ZrB12 (space group Fm-3m) | DFT-PBEsol | cell volume V 399.4 Å³ | number of atoms in the cell 52
cubic ZnSe | Stillinger-Weber (force field) | cell volume V 182.2 Å³ | number of formula units Z 4 | volume per atom 22.77 Å³
BaSrF2ClI (space group Pm) | DFT-PBEsol | cell volume V 292.4 Å³ | number of formula units Z 2 | volume per atom 24.36 Å³
DyMnSi (space group Pnma) | DFT (r2SCAN) | cell volume V 227.6 Å³ | number of formula units Z 4 | volume per atom 18.97 Å³
LaPd2Ga3 (space group P6/mmm) | DFT (r2SCAN) | cell volume V 110.0 Å³ | number of atoms in the cell 6
ScTiFe4 (space group F-43m) | MACE-MPA-0 (machine-learned potential) | cell volume V (Z = 4) 328.5 Å³ | volume per atom 13.69 Å³
LaMn2SiN (space group Cmcm) | DFT (r2SCAN) | cell volume V (20 atoms) 320.8 Å³ | volume per atom 16.04 Å³
SnGeC (space group P3m1) | PET-OMat-S (machine-learned potential) | cell volume V 236.4 Å³ | number of formula units Z 4 | volume per atom 19.70 Å³